compound & symmetry & functional & result \\
\hline
Ba2 Mn1 O24 Sr6 Ti7 & Cmm2, no. 35 & r2SCAN+U & 2p orbital population per O atom (occupied states) 5.1; DOS-weighted average of E − E$_{VBM}$ over occupied O 2p states -2.25 eV \\
H4 O4 P2 Ra1 & Ccce, no. 68 & r2SCAN+rVV10 & 1s orbital population per H atom (occupied states) 1.1; DOS-weighted average of E − E$_{VBM}$ over occupied H 1s states -4.02 eV; 3p orbital population per P atom (occupied states) 1.9; DOS-weighted average of E − E$_{VBM}$ over occupied P 3p states -4.91 eV; 2p orbital population per O atom (occupied states) 5.1; DOS-weighted average of E − E$_{VBM}$ over occupied O 2p states -2.22 eV \\
C$_{10}$H$_{10}$CoN$_{12}$O$_{2}$ & P2$_{1}$/c, no. 14 & r2SCAN+rVV10 & 2p orbital population per N atom (occupied states) 3.3; DOS-weighted average of E − E$_{VBM}$ over occupied N 2p states -4.78 eV; 1s orbital population per H atom (occupied states) 0.5; DOS-weighted average of E − E$_{VBM}$ over occupied H 1s states -7.02 eV \\
Br2 Cl4 K2 Te1 & I4/m, no. 87 & r2SCAN+rVV10 & 3p orbital population per K atom (occupied states) 6.0; DOS-weighted average of E − E$_{VBM}$ over occupied K 3p states -12.55 eV; 5s orbital population per Te atom (occupied states) 2.0; DOS-weighted average of E − E$_{VBM}$ over occupied Te 5s states -10.73 eV; 5p orbital population per Te atom (occupied states) 2.7; 4p orbital population per Br atom (occupied states) 5.4 \\
Ir1 La8 Ru3 & Cm, no. 8 & r2SCAN & 5d orbital population per Ir atom (occupied states) 8.0; occupied Ir 5d band center relative to the Fermi level -2.87 eV \\
C3H14N2O11S2U & P-1 & r2SCAN+rVV10 & 2p orbital population per N atom (occupied states) 4.0; DOS-weighted average of E − E$_{VBM}$ over occupied N 2p states -6.79 eV; 1s orbital population per H atom (occupied states) 0.6; DOS-weighted average of E − E$_{VBM}$ over occupied H 1s states -5.68 eV; 6d orbital population per U atom (occupied states) 1.7; DOS-weighted average of E − E$_{VBM}$ over occupied U 6d states -3.57 eV \\
C6H3Li2N3O7 & P21 & r2SCAN+rVV10 & 2p orbital population per C atom (occupied states) 2.3; DOS-weighted average of E − E$_{VBM}$ over occupied C 2p states -5.64 eV; 2p orbital population per O atom (occupied states) 4.6; DOS-weighted average of E − E$_{VBM}$ over occupied O 2p states -3.22 eV; 2p orbital population per N atom (occupied states) 2.8; DOS-weighted average of E − E$_{VBM}$ over occupied N 2p states -4.62 eV \\
AuBi2As & R3m & r2SCAN+rVV10 & 4s orbital population per As atom (occupied states) 1.8; occupied As 4s band center relative to the Fermi level -10.55 eV; 4p orbital population per As atom (occupied states) 3.5; occupied As 4p band center relative to the Fermi level -2.96 eV \\
Ra3P2S8 & P-3m1 & r2SCAN+rVV10 & 3p orbital population per P atom (occupied states) 2.8; 3p orbital population per S atom (occupied states) 4.9; DOS-weighted average of E − E$_{VBM}$ over occupied S 3p states -1.99 eV \\
Bi1 Pd15 Y4 & P4/mmm, no. 123 & r2SCAN & 4d orbital population per Y atom (occupied states) 2.0; occupied Y 4d band center relative to the Fermi level -2.80 eV; 4d orbital population per Pd atom (occupied states) 9.3; occupied Pd 4d band center relative to the Fermi level -2.63 eV; 6s orbital population per Bi atom (occupied states) 1.7; occupied Bi 6s band center relative to the Fermi level -11.32 eV \\
SrCa4Cu2N4 & P4/ncc & r2SCAN & 3d orbital population per Cu atom (occupied states) 9.5; DOS-weighted average of E − E$_{VBM}$ over occupied Cu 3d states -2.69 eV; 2p orbital population per N atom (occupied states) 4.8; DOS-weighted average of E − E$_{VBM}$ over occupied N 2p states -1.88 eV \\
La2 Rh3 Sb4 Zn1 & P$\bar{4}$m2, no. 115 & r2SCAN & 3d orbital population per Zn atom (occupied states) 10; occupied Zn 3d band center relative to the Fermi level -7.99 eV; 5s orbital population per Sb atom (occupied states) 1.5; occupied Sb 5s band center relative to the Fermi level -10.20 eV; 5p orbital population per Sb atom (occupied states) 3.4; occupied Sb 5p band center relative to the Fermi level -3.80 eV \\
K2UO4 & I4/mmm & r2SCAN & 2p orbital population per O atom (occupied states) 4.6; DOS-weighted average of E − E$_{VBM}$ over occupied O 2p states -2.08 eV \\
Al2 Sn2 Sr3 & Immm, no. 71 & r2SCAN & 3p orbital population per Al atom (occupied states) 2.6; occupied Al 3p band center relative to the Fermi level -2.48 eV; 5s orbital population per Sn atom (occupied states) 1.5; occupied Sn 5s band center relative to the Fermi level -7.49 eV; 5p orbital population per Sn atom (occupied states) 3.7; occupied Sn 5p band center relative to the Fermi level -2.00 eV \\
ordered CdTe$_{0.2}$S$_{0.8}$ & R3m, no. 160 & r2SCAN+rVV10 & 4d orbital population per Cd atom (occupied states) 10; DOS-weighted average of E − E$_{VBM}$ over occupied Cd 4d states -8.84 eV; 5s orbital population per Te atom (occupied states) 1.9; DOS-weighted average of E − E$_{VBM}$ over occupied Te 5s states -11.15 eV; 5p orbital population per Te atom (occupied states) 5.1; DOS-weighted average of E − E$_{VBM}$ over occupied Te 5p states -2.35 eV \\
B4 Ta1 U1 & P6/mmm, no. 191 & r2SCAN & 2p orbital population per B atom (occupied states) 2.4; occupied B 2p band center relative to the Fermi level -5.19 eV \\
I1 Te2 Tl5 & I4/mcm, no. 140 & r2SCAN+rVV10 & 6s orbital population per Tl atom (occupied states) 1.8; DOS-weighted average of E − E$_{VBM}$ over occupied Tl 6s states -5.26 eV; 6p orbital population per Tl atom (occupied states) 1.1; 5s orbital population per Te atom (occupied states) 1.7; DOS-weighted average of E − E$_{VBM}$ over occupied Te 5s states -10.72 eV; 5p orbital population per Te atom (occupied states) 4.3 \\
NaIO$_{3}$ (sodium iodate) & Pnma, no. 62 & r2SCAN & 5p orbital population per I atom (occupied states) 2.3; DOS-weighted average of E − E$_{VBM}$ over occupied I 5p states -4.66 eV; 2p orbital population per O atom (occupied states) 5.0; DOS-weighted average of E − E$_{VBM}$ over occupied O 2p states -1.91 eV \\
Ba1 Rh2 Sn2 & P4/nmm, no. 129 & r2SCAN & 5p orbital population per Sn atom (occupied states) 2.8; occupied Sn 5p band center relative to the Fermi level -2.91 eV \\
Ba2 Mn1 Pt4 Sn3 & P$\bar{4}$m2, no. 115 & r2SCAN & 5p orbital population per Ba atom (occupied states) 6.0; occupied Ba 5p band center relative to the Fermi level -13.41 eV; 3d orbital population per Mn atom (occupied states) 5.4; occupied Mn 3d band center relative to the Fermi level -3.51 eV; 5d orbital population per Pt atom (occupied states) 9.2; occupied Pt 5d band center relative to the Fermi level -3.22 eV \\
YVO$_{4}$ (yttrium vanadate) & Cmcm, no. 63 & r2SCAN & 4d orbital population per Y atom (occupied states) 1.1; DOS-weighted average of E − E$_{VBM}$ over occupied Y 4d states -2.53 eV; 3d orbital population per V atom (occupied states) 2.9; DOS-weighted average of E − E$_{VBM}$ over occupied V 3d states -2.91 eV; 2p orbital population per O atom (occupied states) 4.8; DOS-weighted average of E − E$_{VBM}$ over occupied O 2p states -1.84 eV \\
Ba6SbAs2P & P21/c & r2SCAN+rVV10 & 5p orbital population per Ba atom (occupied states) 6.0; DOS-weighted average of E − E$_{VBM}$ over occupied Ba 5p states -13.16 eV; 5s orbital population per Sb atom (occupied states) 1.8; DOS-weighted average of E − E$_{VBM}$ over occupied Sb 5s states -7.46 eV; 5p orbital population per Sb atom (occupied states) 5.0; DOS-weighted average of E − E$_{VBM}$ over occupied Sb 5p states -0.66 eV \\
Au3 K7 O2 & I4/mmm, no. 139 & r2SCAN & 3p orbital population per K atom (occupied states) 6.0; DOS-weighted average of E − E$_{VBM}$ over occupied K 3p states -13.92 eV; 5d orbital population per Au atom (occupied states) 9.9; DOS-weighted average of E − E$_{VBM}$ over occupied Au 5d states -3.22 eV; 2p orbital population per O atom (occupied states) 5.4; DOS-weighted average of E − E$_{VBM}$ over occupied O 2p states -0.44 eV \\
Ag1 Cl4 Li1 Mg1 & Imma, no. 74 & r2SCAN & 4d orbital population per Ag atom (occupied states) 9.9; DOS-weighted average of E − E$_{VBM}$ over occupied Ag 4d states -1.37 eV; 3p orbital population per Cl atom (occupied states) 5.7; DOS-weighted average of E − E$_{VBM}$ over occupied Cl 3p states -2.52 eV \\
Mg1 N2 Pa2 Sb2 & C2/m, no. 12 & r2SCAN & 6d orbital population per Pa atom (occupied states) 2.3; DOS-weighted average of E − E$_{VBM}$ over occupied Pa 6d states -4.16 eV; 5f orbital population per Pa atom (occupied states) 1.6; DOS-weighted average of E − E$_{VBM}$ over occupied Pa 5f states -2.31 eV; 5s orbital population per Sb atom (occupied states) 1.5; DOS-weighted average of E − E$_{VBM}$ over occupied Sb 5s states -9.25 eV \\
Au2 Ca8 Ni1 & C2/m, no. 12 & r2SCAN & 3d orbital population per Ni atom (occupied states) 9.2; occupied Ni 3d band center relative to the Fermi level -1.71 eV; 5d orbital population per Au atom (occupied states) 9.9; occupied Au 5d band center relative to the Fermi level -4.95 eV \\
Cl8 Fe2 Na1 Tl1 & C2/m, no. 12 & r2SCAN+U+rVV10 & 6s orbital population per Tl atom (occupied states) 2.0; DOS-weighted average of E − E$_{VBM}$ over occupied Tl 6s states -2.55 eV; 6p orbital population per Tl atom (occupied states) 0.6; 3d orbital population per Fe atom (occupied states) 5.8; DOS-weighted average of E − E$_{VBM}$ over occupied Fe 3d states -5.32 eV; 3p orbital population per Cl atom (occupied states) 5.5 \\
Na2CeHfSe4 & P2/m & r2SCAN+rVV10 & 5d orbital population per Ce atom (occupied states) 1.9; 4f orbital population per Ce atom (occupied states) 1.2; occupied Ce 4f band center relative to the Fermi level -0.82 eV; 5d orbital population per Hf atom (occupied states) 2.7; 4p orbital population per Se atom (occupied states) 4.8; occupied Se 4p band center relative to the Fermi level -4.08 eV \\
PbZrO$_{3}$ (lead(II) zirconate) & Pbam, no. 55 & r2SCAN & 6s orbital population per Pb atom (occupied states) 1.8; DOS-weighted average of E − E$_{VBM}$ over occupied Pb 6s states -5.57 eV; 6p orbital population per Pb atom (occupied states) 0.9; DOS-weighted average of E − E$_{VBM}$ over occupied Pb 6p states -3.02 eV; 4d orbital population per Zr atom (occupied states) 1.8; DOS-weighted average of E − E$_{VBM}$ over occupied Zr 4d states -3.38 eV \\
LaScNiP2 & P63mc & r2SCAN & 5d orbital population per La atom (occupied states) 2.1; 4f orbital population per La atom (occupied states) 0.2; occupied La 4f band center relative to the Fermi level -2.14 eV; 3d orbital population per Sc atom (occupied states) 1.8; occupied Sc 3d band center relative to the Fermi level -2.86 eV; 3d orbital population per Ni atom (occupied states) 8.9 \\
C3 Cu3 Mo4 Sc2 & C2/c, no. 15 & r2SCAN & 2p orbital population per C atom (occupied states) 3.1; occupied C 2p band center relative to the Fermi level -4.79 eV \\
Ag2 Ba4 In1 & R$\bar{3}$m, no. 166 & r2SCAN & 5p orbital population per Ba atom (occupied states) 6.0; occupied Ba 5p band center relative to the Fermi level -14.39 eV; 4d orbital population per Ag atom (occupied states) 9.9; occupied Ag 4d band center relative to the Fermi level -4.66 eV; 5s orbital population per In atom (occupied states) 1.7; occupied In 5s band center relative to the Fermi level -4.91 eV \\